Task: estimate the DFT-r2SCAN result for Ir2PdGa3 (space group P4/mmm).
Answer: electrons per atom (filled shells, Ir 5d) 8.1, band centre from the Fermi level (filled shells, Ir 5d) -3.31 eV, electrons per atom (filled shells, Pd 4d) 9.3, band centre from the Fermi level (filled shells, Pd 4d) -3.79 eV, electrons per atom (filled shells, Ga 4s) 1.0 and band centre from the Fermi level (filled shells, Ga 4s) -8.24 eV

Q: What does DFT-r2SCAN give for Mg3Zn2Al (space group Fd-3m, No. 227)?
A: The electrons per atom (filled shells, Zn 3d) is 10, the band centre from the Fermi level (filled shells, Zn 3d) is -7.95 eV, the electrons per atom (filled shells, Al 3p) is 3.7 and the band centre from the Fermi level (filled shells, Al 3p) is -3.51 eV.

Task: estimate the DFT-r2SCAN result for ZnGa2Al3 (space group P-1, No. 2).
Answer: electrons per atom (filled shells, Al 3p) 2.1 and band centre from the Fermi level (filled shells, Al 3p) -4.71 eV

Task: estimate the DFT-r2SCAN result for BaCuSn4 (space group Cmcm, No. 63).
Answer: electrons per atom (filled shells, Sn 5p) 2.8 and band centre from the Fermi level (filled shells, Sn 5p) -2.91 eV